Calculated properties

Q: What does HSE06 hybrid DFT give for SrLaNiTaO6 [F-43m]?
A: The calculated electronic band gap is 4.80 eV.

Q: What does r2SCAN meta-GGA give for hexagonal Pd6InSb2 [P-62m]?
A: The calculated electronic band gap is 0.00 eV.

Task: estimate the DD-r2SCANH with spin-orbit coupling result for rhombohedral Ca2PbZrO6 [R-3].
Answer: calculated electronic band gap 4.48 eV

Task: estimate the r2SCAN+rVV10 result for triclinic C28H34CdN6O10 [P-1].
Answer: calculated electronic band gap 3.54 eV